* tetragonal UCo₂Si₂ [I4/mmm]: r2SCAN B0 154 GPa
* monoclinic MnTi(PO₄)₂ [P2₁/m], at 600 K: r²SCAN+U size of cubic forces relative to harmonic forces in per cent for classical thermal motion 18, 4ph percentage of the scattering rate of heat-carrying modes 16, coherence contribution to lattice thermal conductivity in percent 20
* rhombohedral BaCu₂Al(10-10) surface [R-3m], 6.2 Å film: LDA vacuum work function 2.8 eV
* stannite-type Cu₂ZnSiTe₄, Au replacing Zn, 1 in 4: r2SCAN substitution energy E_sub 1.0 eV
* Chevrel-phase YMo6S8 [R-3], (10-11) surface, ending in half a plane of Y over S: r2SCAN vacuum work function 4.8 eV
* cubic Ba₂ScAsO₆ [Fm-3m]: SOGGA lowest q = 0 optical phonon frequency ν_opt (minus sign if imaginary) 132.7 1/cm
* rhombohedral Hf₂AuZn₁₆ [R3m]: r2SCAN λ at the reflectance dip 720 nm, reflectance at the dip 54 %
* tetragonal ZrFe₂SiP [I4mm]: r2SCAN λ at the reflectance dip 490 nm, reflectance at the dip 38 %
* monoclinic Al(OH)₂Br·2H₂O [C2/c], positive charge carriers (holes): r²SCAN + SOC (remark: The holes are so heavy that they may hop rather than move in bands, which the calculation assumes) Seebeck coefficient at 300 K and a carrier concentration of 1e+18 cm⁻³ 754 μV/K, Seebeck coefficient at 300 K and a carrier concentration of 1e+19 cm⁻³ 555 μV/K, Seebeck coefficient at 300 K and a carrier concentration of 1e+20 cm⁻³ 358 μV/K, Seebeck coefficient at 300 K and a carrier concentration of 1e+21 cm⁻³ 165 μV/K
* monoclinic NbWS₄ [Pm]: r²SCAN+rVV10 (remark: metallic, and in good metals electrons carry most of the heat) Pugh ratio (K/G) 1.51, speed of sound (longitudinal) 4.24 km/s, transverse acoustic velocity 2.51 km/s, Debye-averaged speed of sound 2.78 km/s, θ_Debye 312 K, κL,min 0.73 W/(m·K)
* interface between W₅Si₃ and 3C-SiC(110): r²SCAN with HSE06 band edges (remark: this method failed its lab check) n-type barrier height 0.59 eV, p-type barrier height 1.63 eV
* Cu3Si [I4/mmm], (112) surface, ending in Cu3Si over Cu3Si: r2SCAN azimuthally averaged tensile surface stress 3.7 N/m
* tetragonal Ag₂CoSnS₄ [I-4], -0.5% biaxial strain in the (001) plane: r2SCAN a 5.737 Å, c 10.92 Å, mass per unit volume 4.818 g/cm³, average distance from each atom to its closest neighbor 2.363 Å, minimum distance from Co to its nearest neighbors 2.277 Å, longest center-to-vertex distance in the Co coordination polyhedron 2.277 Å
* In2Al5As4Bi3 [R3m]: PBEsol formation energy per atom -0.1 eV atom⁻¹
* monoclinic ZrO2 [P21/c], Ga on Zr's site next to interstitial F: PBE0 (2−/0) thermodynamic transition level above the valence band edge 2.45 eV
* monoclinic MnV₂(PO₄)₃ [C2/c]: HSE06 theoretical energy gap for one spin direction 4.34 eV
* orthorhombic NpSiH [Cmcm]: r2SCAN intraband plasma frequency 2.32 eV, square root of the mean-square Fermi velocity 3.84 ×10⁵ m/s, ρ0λ product 37.6 ×10⁻¹⁶ Ω m², plasma frequency along the direction where it is lowest 1.86 eV, ωp,max 2.81 eV, resistivity × MFP along the best axis 28.9 ×10⁻¹⁶ Ω m²
* LaMgReO6 [P312]: r2SCAN in-plane electron effective mass m*ab 1.5 m_e, electron effective mass along c 1.2 m_e
* tetragonal SrPbCr₂O₈ [I-4m2], on the lattice of SrCaCr2O8: HSE06 average distance from each atom to its closest neighbor 1.768 Å, average distance from the Pb site to its 8 nearest neighbors 2.530 Å
* orthorhombic NaLi₃Si₆ [Pnma]: r2SCAN ΔE_hull 0.0 meV atom⁻¹, cohesive energy Ec 3.53 eV atom⁻¹, mass per unit volume 2.02 g/cm³
* monoclinic NaPbInCl₄ [P2₁/m]: r²SCAN+rVV10 principal component of the electric field gradient at the indium site 7.00 ×10²¹ V/m², (Vxx − Vyy)/Vzz at the In site 0.60, In NQCC (absolute value) 131 MHz, highest In NQR frequency 21.1 MHz
* orthorhombic Hf₂ZrFeCu₂Al₃ [Amm2]: r2SCAN second-order elastic constant C11 191 GPa, second-order elastic constant C12 99.8 GPa, second-order elastic constant C13 110 GPa, second-order elastic constant C22 206 GPa, second-order elastic constant C23 90.3 GPa, second-order elastic constant C33 196 GPa
* tetragonal RbLaThTiO₆ [P4/nmm]: r2SCAN B0 105 GPa
* orthorhombic Sr₂Sn₂Bi [Cmmm]: r²SCAN+rVV10 mean Bader atomic volume of strontium 21.8 Å3, mean Bader atomic volume of tin 36.7 Å3, mean Bader atomic volume of bismuth 48.7 Å3
* Sc₂O₂S(0001)/CrSBr(001) junction: r²SCAN+rVV10 with HSE06 band edges band offset VBM(Sc₂O₂S) − VBM(CrSBr) 0.979 eV, band offset CBM(Sc₂O₂S) − CBM(CrSBr) 2.49 eV
* hexagonal Li₂O₂: r2SCAN mean Li on-site force constant 78 N/m, mean O on-site force constant 188 N/m
* cuspidine-type Gd₄Ga₂O₉: r2SCAN formation energy per atom -3.2 eV atom⁻¹
* Bi₂O₃ glass: r²SCAN+rVV10 (remark: a learned potential made the glass; this method failed its lab check; its conductivities tend to be low) vibrational thermal conductivity at 600 K in the Allen–Feldman model 0.513 W/(m·K)
* InAsO4 [I41/amd], at 600 K: r2SCAN median phonon MFP for thermal transport 8.1 nm, thermal-conductivity-weighted median phonon group velocity 3.0 km/s, τ_median of heat-conducting phonons 2.2 ps
* double perovskite La₂ZnRhO₆: r2SCAN ΔE_hull 0.0 meV atom⁻¹, cohesive energy Ec 5.69 eV atom⁻¹, mass per unit volume 7.23 g/cm³
* hexagonal ScGaO₃ [P6₃cm]: G0W0 with spin-orbit coupling theoretical electronic band gap 5.5 eV
* AcCoH6 [R-3m]: r2SCAN ΔE_hull 0.0 meV atom⁻¹, cohesive energy Ec 3.27 eV atom⁻¹, mass per unit volume 6.54 g/cm³, energy of formation including the spin-orbit interaction -0.489 eV atom⁻¹